Computed values

La₅Ir₂O₁₂ in C2/m, no. 12 / r²SCAN / stiffness coefficient c11 241 GPa / stiffness coefficient c12 100 GPa / stiffness coefficient c13 102 GPa / stiffness coefficient c22 260 GPa / stiffness coefficient c23 92.5 GPa / stiffness coefficient c33 190 GPa
thortveitite-type Cd2As2O7 in C2/m / r²SCAN / stiffness coefficient c11 180 GPa / stiffness coefficient c12 73.0 GPa / stiffness coefficient c13 88.3 GPa / stiffness coefficient c22 132 GPa / stiffness coefficient c23 96.2 GPa / stiffness coefficient c33 145 GPa
ordered Mg₀.₂₅Hg₀.₂₅Cd₀.₅S in I-42m, no. 121, lanthanum at the mercury position (La_Hg) / DD-RSH-CAM / (+/0) defect level above the top of the valence band 2.77 eV / donor ionization energy (+/0) 0.03 eV
Ba2SnSbTe5 in Cmc21 / r2SCAN+rVV10 / Drude plasma frequency 1.78 eV / root mean square (RMS) electron velocity on the Fermi surface 4.25 ×10⁵ m/s / ρλ 73.2 ×10⁻¹⁶ Ω m² / minimum unscreened plasma frequency 0.32 eV / Drude plasma energy (maximum over directions) 2.89 eV / resistivity–mean free path product along the best axis 30.6 ×10⁻¹⁶ Ω m²
CaZnAg4 in F-43m / r²SCAN / E_f -0.10 eV/atom
CdSiN2 in Pna21 / r²SCAN / maximum Pockels coefficient r_max 0.52 pm/V / maximum electro-optic figure of merit n³r 6.17 pm/V / highest n³r normalized by the relative permittivity in the field direction 0.59 pm/V
Ba₃Sr₂Ge₂N₆ in C2/c, no. 15 / HSE / calculated Eg^dir 2.55 eV / density 5.58 g/cm³ / energy above the convex hull of competing phases 27 meV atom⁻¹
theta-Al2O3 in C2/m, +2% biaxial strain in the (001) plane, other dimensions held / PET-MAD-S 1.6 (machine-learned potential) / strain energy 10.49 meV atom⁻¹ / average in-plane normal stress (+ tensile, − compressive) 8.614 GPa
Ag2HgSnSe4 in Pmn21 / r2SCAN+SOC (remark: The undoped crystal's own electrons and holes change the coefficient by 10 μV/K or more up to 10¹⁹ per cm³ at 300 K, up to 10²⁰ at 600 K and up to 10²⁰ at 900 K, and the second set's often at heavier doping and lower temperature too. Those values, of which some even have their sign reversed, hang on the gap, and on giving electrons and holes the same relaxation time. r2SCAN usually makes a gap too narrow. HSE06 gives these bands a gap of 0.41 eV) / intrinsic conductivity per unit relaxation time (σ/τ) at room temperature 0.66 ×10¹⁸ per Ω m s / intrinsic conductivity per unit relaxation time (σ/τ) at T = 600 K 1.7 ×10¹⁸ per Ω m s / intrinsic conductivity per unit relaxation time (σ/τ) at T = 900 K 3.0 ×10¹⁸ per Ω m s
Mg2ZnIrO6 in R3 / r²SCAN / stiffness coefficient c11 259 GPa / stiffness coefficient c12 116 GPa / stiffness coefficient c13 89.4 GPa / stiffness coefficient c33 226 GPa / stiffness coefficient c44 45.8 GPa / stiffness coefficient c14 23.6 GPa
Ag2TeS in C2 / r²SCAN / absolute value of the nuclear quadrupole coupling constant of sulfur 6.85 MHz / highest S NQR frequency 3.61 MHz
TiMo3S6Te2 in P3m1 / r2SCAN+D3(BJ) / E_f -0.92 eV/atom
ordered Cd₀.₂Zn₀.₈Se in I-4m2, no. 119, iron at the zinc position (Fe_Zn), on the 4e position, fractional coordinates 0, 0, 0.39 / HSE / (+/0) defect level above the top of the valence band 0.29 eV / donor ionization energy (+/0) 1.82 eV
LiIn2S3I in Cm, on the lattice of LiIn2Se3I / HSE12s / calculated direct band gap 2.326 eV
C₇H₇N₂O₈Pr in P-1, no. 2 / r2SCAN+rVV10 / stiffness coefficient c45 -7.1 GPa / stiffness coefficient c46 0.6 GPa / stiffness coefficient c56 -7.4 GPa
V2Ir9Zn in P4/mmm / r²SCAN / shear modulus of elasticity 171 GPa / Young modulus 436 GPa / Poisson's ratio 0.28 / density 18.9 g/cm³ / bulk modulus 323 GPa / Ranganathan–Ostoja-Starzewski anisotropy index 0.40
MnFe₄Si₃ in Amm2, no. 38, (011)-oriented surface / r²SCAN / γ_surf 2.06 J m-2
K₂HfCl₂I₄ in C2/m, no. 12, uniaxially strained by -1.2% along [001] / GGA-PBEsol / strain energy 0.349 meV atom⁻¹ / uniaxial stress (tension positive) -0.261 GPa
MgPdAuZn in F-43m, no. 216, (110)-oriented surface, film 13.3 angstroms in thickness / rMS-RPBEl / density of states within about 0.2 eV of the Fermi energy 0.394 states/eV per atom
Cs₂V₅O₁₃ in I4mm, no. 107 / HSE / high-frequency relative permittivity 3.28 / RI 1.81 / optical anisotropy Δn 0.145 / electronic zero-frequency reflectivity R(0) 0.083 / electronic dipole polarizability 36.9 Å³ per formula unit
Nb2Fe3Cu in P63/mmc / r²SCAN / width of the hyperbolic frequency range 0.00 eV / average interband contribution to Im(ε) in the 800–2500 nm range 64
Ag₄P₂S₇ in C2/c, no. 15, lithium at the silver position (Li_Ag), 8f site at (0.24, 0.21, 0.66) / r2SCAN with HSE06 band edges / ZPL (h⁺ capture at q = -2) 1.89 eV / Franck-Condon shift dFC for capture of a hole by a center of charge -2 0.59 eV / mean phonon energy of the q → q + 1 hole-capture transition with q = -2 23 meV / classical activation energy for non-radiative capture of a hole by the defect with charge -2 0.71 eV / PL band maximum ħω_max for radiative capture of a VBM hole in charge state -2 1.29 eV / free-to-bound emission linewidth at room temperature (hole capture in charge state -2) 0.43 eV
Ti₄NiAl₇ in Immm, no. 71 / GGA-PBEsol / density of states within about 0.4 eV of the Fermi energy 0.562 states/eV per atom / GH 82.64 GPa / Young's modulus E in the Hill approximation 202.7 GPa / polycrystalline Poisson's ratio ν (Hill average) 0.226 / isotropic aggregate VP 7.596 km s⁻¹ / S-wave velocity of the polycrystalline material 4.519 km s⁻¹
Ag₂CdSiTe₄ in I-42m, no. 121, Ag and Cd on each other's sites, charge: 0 / r2SCAN+rVV10 / E_f (close antisite pair) 0.12 eV
K₂Ge(IO₃)₆ in R-3, no. 148, gallium at the germanium position (Ga_Ge) / r2SCAN with HSE06 band edges / acceptor ionization energy (0/-) 0.87 eV / (0/-) defect level below the bottom of the conduction band 3.65 eV
Ca₂ScHfO₆ in P2₁/c, no. 14 / r²SCAN / stiffness coefficient c11 233 GPa / stiffness coefficient c12 93.4 GPa / stiffness coefficient c13 117 GPa / stiffness coefficient c22 257 GPa / stiffness coefficient c23 118 GPa / stiffness coefficient c33 195 GPa
RbMgInCl₆ in P312, no. 149 / r2SCAN+rVV10 shifted to the HSE06 gap / refractive index perpendicular to the c axis at 589 nm 1.68 / nc(589 nm) 1.67
Pd(001) in contact with Al₂O₃(0001) (corundum structure) / r2SCAN+rVV10 with HSE06 band edges / electron barrier height 5.55 eV
TiZnSb in P4/nmm, no. 129 / GGA-PBEsol / B0 89 GPa
Y₃InO in C2/c, no. 15 / r²SCAN / σ_abs/V for a small spherical nanoparticle in water at λ = 400–700 nm 21 μm²/μm³ / σ_abs/V for a small spherical nanoparticle in water at λ = 700–1350 nm 6.9 μm²/μm³
PbTe₂ in I4/mcm, no. 140, shear strain of +6.75% between the [110] and [001] directions / GFN1-xTB (tight binding) / wavenumber of the lowest-lying optical phonon at the Brillouin zone centre (negative if imaginary) -55.72 1/cm
CsCuRhF6 in Imma / HSE / largest magnitude of the magnetisation integrated over one Cu-centred atomic sphere 0.83 Bohr magnetons